Simulation summary

1. RbAgBiCl₆ in C2, No. 5: r2SCAN+rVV10 energy above hull (E_hull) 66 meV per atom, E_coh per atom 2.84 eV atom⁻¹, density 3.55 g cm⁻³, formation energy with SOC -1.191 eV atom⁻¹
2. Gd₅C₂Cl₉ in P2₁/c, No. 14: r2SCAN+rVV10 energy above hull (E_hull) 6 meV per atom, E_coh per atom 5.24 eV atom⁻¹, density 4.61 g cm⁻³